First-principles data

Calculations on SnO₂ (tin dioxide) (Pbca, no. 61) (under biaxial strain of +0.5% in the (001) plane) with r2SCAN+rVV10 yield a strain energy of 0.671 meV/atom and a ⟨σ∥⟩ (tension positive) of 1.885 GPa.
Calculations on Rh₃ReAs₄ (Pm, no. 6) (under biaxial strain of +1% in the (001) plane) with PET-OMAD-S (machine-learned potential) yield a strain energy of 2.415 meV/atom and a ⟨σ∥⟩ (tension positive) of 2.498 GPa.
Calculations on 2H-copper aluminum oxide (under biaxial strain of -2% in the (11-20) plane) with PET-OMat-S (machine-learned potential) yield a strain energy of 11.74 meV/atom and a ⟨σ∥⟩ (tension positive) of -9.519 GPa.
Calculations on C₃S₂ (carbon subsulfide) (Cmce, no. 64) ([100], [010] shear strain component = +1.5%) with r2SCAN+D3(BJ) yield a strain energy of 0.047 meV/atom and a shear stress σs of 0.046 GPa.
With r2SCAN, we obtain for antifluorite dimagnesium carbide (under biaxial strain of +1.5% in the (110) plane) a strain energy of 4.201 meV/atom and a ⟨σ∥⟩ (tension positive) of 3.276 GPa.
With GFN1-xTB (tight binding), we obtain for GeSi₅ (P3m1, no. 156) (uniaxially strained by -2.4% along [11-20]) a strain energy of 5.143 meV/atom and an axial stress under uniaxial loading (tensile positive) of -3.097 GPa.
With PET-OMAD-S+D3(BJ) (machine-learned potential), we obtain for HgSb₂Se₂Cl₂ (C2/m, no. 12) (under biaxial strain of +2.4% in the (001) plane) a strain energy of 4.430 meV/atom and a ⟨σ∥⟩ (tension positive) of 0.944 GPa.
Calculations on LiHgBr₃ (C2/m, no. 12) (under biaxial strain of -1% in the (001) plane) with r2SCAN+D3(BJ) yield a strain energy of 0.492 meV/atom and a ⟨σ∥⟩ (tension positive) of -0.269 GPa.
Calculations on AgInTe2 (I-42d) (+2.25% uniaxial strain along [110]) with PET-MAD-S 1.6 (machine-learned potential) yield a strain energy of 2.123 meV/atom and an axial stress under uniaxial loading (tensile positive) of 0.888 GPa.
Calculations on Cu₂CdGeS₂Te₂ (Fmm2, no. 42) (+1.5% [001] uniaxial strain, lateral dimensions fixed) with r2SCAN yield a strain energy of 1.148 meV/atom and an axial stress under uniaxial loading (tensile positive) of 1.167 GPa.
With r2SCAN, we obtain for Cs₂TlCl₃ (Immm, no. 71) (under biaxial strain of +1.5% in the (001) plane) a strain energy of 1.330 meV/atom and a ⟨σ∥⟩ (tension positive) of 0.353 GPa.
With MACE-MPA-0 (machine-learned potential), we obtain for Ca₃SiO (Imma, no. 74) (under biaxial strain of -1.5% in the (010) plane) a strain energy of 3.694 meV/atom and a ⟨σ∥⟩ (tension positive) of -1.880 GPa.